DFT results

compound; symmetry; method; absorption cross section per unit volume of a small sphere in water from 400 to 700 nm [μm²/μm³]; absorption cross section per unit volume of a small sphere in water from 700 to 1350 nm [μm²/μm³]
V5SiC2; I4/mcm; r2SCAN; 13; 4.1
Sc5PtAg4; P4/mmm; r2SCAN; 29; 9.4
Y4AuAl12; Im-3m; r2SCAN; 11; 4.2
Pd2AuGa8; C2/m; r2SCAN; 9.2; 2.7
Ba3GaGe3; Imm2; r2SCAN; 12; 7.5
TaMo; P4/nmm; r2SCAN; 11; 4.5
Pd2Pt6In; C2/m; r2SCAN; 15; 2.9
La2Ir4AuGe3; P-4m2; r2SCAN; 15; 4.6
LaMgAg2In2; P-3m1; r2SCAN; 19; 7.5
BaPd3Al5; Cmcm; r2SCAN; 26; 4.2
Mn2NbGa; Fm-3m; r2SCAN; 13; 4.4
Sc8P4S3; C2/m; r2SCAN; 16; 14
ordered TiSb0.5P0.5; R3m; r2SCAN; 13; 4.9
Ca5Pt3; P63/mcm; r2SCAN; 30; 5.6
rock-salt ThN; Fm-3m; r2SCAN; 44; 8.2
LaMg11Ag; C2/m; r2SCAN; 13; 2.9
pyrite-type PtSb2; -; r2SCAN; 7.0; 1.8
MgNi5Al6; Cmmm; r2SCAN; 16; 8.5
HfTaSn; I4/mmm; r2SCAN; 15; 5.4
La2Ni3PtSb4; P-4m2; r2SCAN; 17; 6.8
Mg3Ir2P2; Cmcm; r2SCAN; 17; 6.0
beta-AuSe; C2/m; r2SCAN; 8.0; 2.6
V5Sb; Cmmm; r2SCAN; 9.5; 4.3
Ag5AuIn2; Pbam; r2SCAN; 19; 1.9